Computed values

orthorhombic Au1 In2 Yb1 (space group No. 63) by r²SCAN -> distance to the convex hull 0.0 meV per atom, crystal binding energy relative to isolated atoms 3.20 eV/atom, D(E$_F$) 0.51 per eV per atom, Sommerfeld constant without mass enhancement 4.80 mJ/(mol K²), calculated density 10.74 g/cm3, E$_{form}$ (SOC) -0.649 eV/atom
CrB-type ScGa by r²SCAN -> distance to the convex hull 0.0 meV per atom, crystal binding energy relative to isolated atoms 4.12 eV/atom, D(E$_F$) 0.65 per eV per atom, Sommerfeld constant without mass enhancement 3.06 mJ/(mol K²), calculated density 4.78 g/cm3
tetragonal In3 La12 Sc1 (space group No. 123) by r²SCAN -> distance to the convex hull 22 meV per atom, crystal binding energy relative to isolated atoms 3.92 eV/atom, D(E$_F$) 1.19 per eV per atom, Sommerfeld constant without mass enhancement 45.0 mJ/(mol K²), calculated density 6.42 g/cm3
orthorhombic Ca1 La2 Pd1 (space group No. 63) by r²SCAN -> distance to the convex hull 55 meV per atom, crystal binding energy relative to isolated atoms 3.90 eV/atom, D(E$_F$) 0.89 per eV per atom, Sommerfeld constant without mass enhancement 8.40 mJ/(mol K²), calculated density 5.42 g/cm3